Computed values

Within r2SCAN meta-GGA, Zr₂Co₆B (No. 225) is found to have a logarithmic derivative of the magnetic moment with respect to volume of 1.53 and an incompressibility K of 210 GPa.